1. Ga2AsSb in P3m1: r2SCAN meta-GGA unit-cell volume (16 atoms) 412.6 Å³, volume per atom 25.79 Å³
2. Ac1 Ag1 O1 Se1 in P4/nmm: r2SCAN meta-GGA unit-cell volume 171.1 Å³, number of atoms in the cell 8
3. Ni1 Sc6 Te2 in P-62m: DFT (PBEsol) unit-cell volume 188.4 Å³, number of formula units Z 1, volume per atom 20.94 Å³
4. Fe2 Ni9 Pt1 in P4/mmm: SCAN unit-cell volume (12 atoms) 131.8 Å³